Q: What does r2SCAN meta-GGA give for rhombohedral Sc2MgPt4Ga (No. 166)?
A: The real part of the dielectric constant at a wavelength of 633 nm is -9.2 and the dielectric loss factor ε″ at 633 nm wavelength is 5.0.

Q: What does r2SCAN meta-GGA give for LaSc2In2 (P4/mbm)?
A: The real part of the dielectric constant at a wavelength of 633 nm is -1.4 and the dielectric loss factor ε″ at 633 nm wavelength is 20.

Q: What does r2SCAN+U give for hexagonal silver nickel oxide (No. 194)?
A: The real part of the dielectric constant at a wavelength of 633 nm is 2.4 and the dielectric loss factor ε″ at 633 nm wavelength is 5.5.

Task: estimate the r2SCAN meta-GGA result for cubic Nb6InSb (No. 200).
Answer: dielectric loss factor ε″ at 633 nm wavelength 25